Calculated properties

## LiMgCdIn intermetallic (F-43m), wavelength: 250, thickness: 10
DFT (PBEsol) results
minimum ħω_p over polarizations: 7.68 eV
principal plasma energy ratio ħω_p,mid/ħω_p,max: 1
reflectance R at λ = 250 nm: 80 %
quasi-static Q_LSPR (−ε_1/ε_2) at 250 nm: 3.19
L* value: 94
a*: -2

## half-Heusler AsCoZr
AM05 results
remark: without LO-TO splitting
top zone-centre optical mode: 259 cm-1

## Ag3IO (Pm-3m)
DFT (PBEsol) results
B_0: 79 GPa

## Ra2YBiO6 (Fm-3m)
r2SCAN meta-GGA results
computed energy band gap: 2.55 eV

## UPt2GaSi (P4/nmm)
DFT (PBEsol) results
calculated density: 13.97 g/cm³
D(E_F): 1.58 per eV per atom

## wurtzite SZn (P63mc), -3% uniaxial strain along [0001]
r2SCAN meta-GGA results
computed lowest direct bandgap: 2.876 eV
measured: unstrained SZn (2H, P63mc): band gap 3.91 eV (2 K, gap at Gamma)

## CaCd2 intermetallic (P6/mmm)
MACE-MPA-0 (machine-learned potential) results
mean atomic volume: 26.8 Å^3/atom

## Ni5PSi2Sr (Cmcm)
r2SCAN meta-GGA results
formation energy from the elements: -0.65 eV/atom